formula; symmetry; functional; remark; result
rhombohedral Ag6PSbSe6; R3; DFT (PBEsol); -; "unit cell volume (hexagonal axes, Z = 3) 970.6 Å³; volume per atom 23.11 Å³"
monoclinic AsIn6P4Sb; Cm; GFN1-xTB (tight binding); -; "volume of the conventional unit cell (Z = 2) 669.0 Å³; volume per atom 27.87 Å³"
monoclinic H6O7Si5; C2; DFT (PBE); -; volume of the conventional unit cell (Z = 2) 738.4 Å³
AlInN2; Cm; DFT (PBEsol); doubtful: it relaxed to a cell whose proportions differ from the given one's by over 8%; "volume of the unit cell 206.6 Å³; number of atoms in the cell 16; volume per atom 12.91 Å³"
tetragonal AlGa2Mo; I4/mmm; hybrid DFT (HSE06); -; unit-cell volume (8 atoms) 118.2 Å³
triclinic F8H16In5O16Tl3; P-1; HSE06+D3; -; "volume of the unit cell 509.8 Å³; number of atoms in the cell 48; volume per atom 10.62 Å³"
tetragonal Al2GeSe; I-42d; HSE06+D3; -; "cell volume V 366.7 Å³; number of formula units Z 4; volume per atom 22.92 Å³"
tetragonal AlAuFe2; P4mm; DFT (r2SCAN); -; "unit-cell volume (Z = 1) 55.00 Å³; volume per atom 13.75 Å³"
Li2VNbO6; P4/m; DFT (PBEsol); -; unit cell volume (Z = 1) 103.3 Å³
corundum-type In2O3; R-3c; DFT (LDA); -; "unit cell volume (hexagonal axes) 376.9 Å³; number of formula units Z 6"
NiO; Fm-3m; r²SCAN+U; -; unit cell volume (Z = 4) 73.20 Å³
monoclinic NpPdS3Sr; P2_1/m; DFT (r2SCAN); -; volume of the unit cell (12 atoms) 283.0 Å³
tetragonal Al4CuPt5; P4/mmm; r²SCAN-L; -; unit-cell volume (10 atoms) 143.8 Å³
tetragonal AlGaSb2; P-4m2; DFT (PBEsol); -; cell volume (4 atoms) 115.2 Å³
orthorhombic InLa6Pb3; Pmm2; PET-MAD-S 1.6 (machine-learned potential); -; "volume of the unit cell (10 atoms) 336.9 Å³; volume per atom 33.69 Å³"
tetragonal Ag5Zn2; I4/mmm; DFT (PBEsol); -; "cell volume (Z = 2) 221.8 Å³; volume per atom 15.85 Å³"
Ga3AlN4; P3m1; GFN1-xTB (tight binding); -; cell volume V (8 atoms) 102.6 Å³
YGa2; P6/mmm; DFT (PBEsol); -; "cell volume V 60.55 Å³; number of formula units Z 1; volume per atom 20.18 Å³"
monoclinic La2O6PdZn; P2_1/c; DFT (PBE); -; "cell volume V 257.0 Å³; number of atoms in the cell 20"
triclinic Fe2NiPd2Pt5; P1; DFT (r2SCAN); -; "unit cell volume 143.2 Å³; number of formula units Z 1"
rhombohedral As4In5P; R3m; DFT (r2SCAN); -; "volume of the unit cell (hexagonal axes, 30 atoms) 838.0 Å³; volume per atom 27.93 Å³"
tetragonal Cs4SeTe; P4/mmm; vdW-DF3-opt2; -; volume of the conventional unit cell (6 atoms) 313.5 Å³
tetragonal Cu2LaSi2; I4/mmm; DFT (r2SCAN); -; "unit cell volume 170.3 Å³; number of atoms in the cell 10"
InGa2AlSb4; I-4; SCAN; -; cell volume (16 atoms) 479.0 Å³